Computed values

compound  space group  system  method  remark  result
BaAlSi  P-6m2  -  r2SCAN  -  states at the Fermi level 0.46 per eV per atom
non-crystalline Mo-Si (26 at.% Si, balance Mo)  -  -  r2SCAN  a learned potential made the glass  density 8.60 g/cm³
Y-Ir compound YIr  Pnma  -  r2SCAN  -  states at the Fermi level 0.24 per eV per atom
Sc$_{4}$CS  Imma  -  r2SCAN  -  interband ε2 (0.5 eV) 31; interband ε2 (0.75 eV) 30; interband ε2 (1 eV) 19; interband ε2 (1.25 eV) 18; interband ε2 (1.5 eV) 17; interband ε2 (2 eV) 10
BaSrSb$_{2}$O$_{6}$  Cm  -  PBEsol  -  mean electron effective mass 0.31 m_e
Y-Sc-Zr compound YScZr  C2/m  -  r2SCAN  -  net magnetic moment 0.0 μB/atom
La$_{2}$Pd$_{2}$O$_{7}$ (lanthanum palladium oxide)  Fd$\bar{3}$m  -  r2SCAN  -  rms displacement along one axis at 0 K (La) 0.034 Å; rms displacement along one axis at 0 K (Pd) 0.029 Å; rms displacement along one axis at 0 K (O) 0.055 Å
Al$_{4}$PAs$_{2}$Sb  P$\bar{4}$m2  -  PBEsol  -  calculated smallest direct gap 0.932 eV
LiCaLuF6  P3  -0.8% uniaxial strain along [1-100]  SG4  -  calculated smallest direct gap 7.859 eV
CuAu-ordered GaAlN2  P-4m2  interstitial H, in the growth that favours it most  r²SCAN with HSE06 band edges  -  formation energy with Fermi level at valence band top (charge +1) -0.08 eV; formation energy with Fermi level at valence band top (charge -1) 5.70 eV
YbOsO3  Cmcm  -  r2SCAN  -  absorption of a small sphere in water (400 to 700 nm) 5.3 μm²/μm³; absorption of a small sphere in water (700 to 1350 nm) 5.9 μm²/μm³
Ca-Pd-Ag compound Ca$_{2}$Pd$_{3}$Ag  R$\bar{3}$m  neutral Ag on the Pd site (Ag$_{Pd}$), 24-atom cell, chemical potentials of the pure elements  r2SCAN  -  formation energy 0.6 eV
BaAlBi2  P4/nmm  -  r²SCAN+rVV10  -  mean Bader charge (Ba) 1.32 e; mean Bader charge (Al) 1.08 e; mean Bader charge (Bi) -1.20 e
magnesium metaphosphate (MgP$_{2}$O$_{6}$)  C2/c  -  r²SCAN shifted to the HSE06 gap  -  onset of direct absorption at 1 per μm 8.26 eV; calculated onset above band gap 0.37 eV; onset of direct absorption at 10 per μm 9.50 eV; direct absorption at 589 nm 0.00 per μm; efficiency of an ideal solar cell 0.5 μm thick by direct absorption 0.0 %
Hf$_{4}$TeS  P$\bar{3}$m1  -  r²SCAN with the coupling to phonons  -  Sommerfeld coefficient γ in r2SCAN 5.84 mJ/(mol K²)
Heusler MgNi2In  Fm-3m  -  r2SCAN  -  formation energy -0.2 eV/atom
YGaSnSi (yttrium gallium tin silicide)  P4/mmm  -  PBEsol  without LO-TO splitting  highest zone-center phonon frequency 291 cm-1
Li-Cu compound LiCu$_{2}$  Fd$\bar{3}$m  (111) facet  r2SCAN  on (111), with the saddle 0.27 eV below the gas  barrier to splitting gaseous H2O in r2SCAN 0.00 eV
Ti5Si  Cmmm  (100) surface, 7.8 Å film  r²SCAN+rVV10  -  density of states within about 0.2 eV of the Fermi level 1.193 states/eV per atom
CaLa$_{2}$MgN (calcium lanthanum magnesium nitride)  P4/mmm  -  r²SCAN+rVV10  -  mean Bader charge (Ca) 1.25 e; mean Bader charge (La) 0.97 e; mean Bader charge (Mg) -1.30 e; mean Bader charge (N) -1.90 e
CuMgSbSe$_{3}$  P2$_{1}$/m  -  HSE06  -  calculated band gap 0.0 eV
MgCdZn2O4  R3m  -  r2SCAN  -  calculated smallest direct gap 0.866 eV
RhP$_{3}$O$_{9}$  Cc  -  r2SCAN  -  nearest neighbours (P–O) 1.49 Å; nearest neighbours (Rh–O) 2.00 Å
Mg5VO6  C2/m  -  r²SCAN+U  -  vibrational free energy (50 K) 73 meV/atom; vibrational free energy (100 K) 72 meV/atom; vibrational free energy (200 K) 68 meV/atom; vibrational free energy (298 K) 57 meV/atom; vibrational free energy (600 K) -12 meV/atom; vibrational free energy (1000 K) -159 meV/atom
Li$_{2}$NiSi (lithium nickel silicide)  P4$_{2}$/mmc  (100) facet, without spin polarization  r2SCAN  -  work function 2.6 eV
Al2SSe2  Imm2  -  PBEsol  -  bulk modulus 31 GPa
Ba3InAlSi2  Imm2  -  r2SCAN  -  shear modulus 22.5 GPa; Young's modulus 56.1 GPa; Poisson ratio 0.24; density 4.41 g/cm³; hydrostatic bulk modulus 36.4 GPa; universal anisotropy index 0.57
P2$_{1}$/m Nb$_{2}$Se$_{3}$(10$\bar{1}$) on top of Pnnm RuP$_{2}$(010)  -  -  r²SCAN+rVV10  this method failed a lab check: work of separation  work of separation 0.51 J/m²
Rb$_{2}$SnSbH  P2$_{1}$/m  -  r²SCAN+rVV10  -  calculated band gap 0.7 eV
Tl$_{2}$MnBr$_{2}$Cl$_{2}$  C2/m  -  r²SCAN+U+rVV10  -  formation energy -1.2 eV/atom
Sr-Ag-Zn compound Sr$_{4}$Ag$_{3}$Zn  Pmm2  -  r2SCAN  -  mean Bader basin volume (Sr) 23.9 Å³; mean Bader basin volume (Ag) 40.1 Å³; mean Bader basin volume (Zn) 37.1 Å³
BaSi$_{7}$P$_{10}$  P1  -  HSE06 + SOC  -  undoped Seebeck coefficient (900 K) -590 μV/K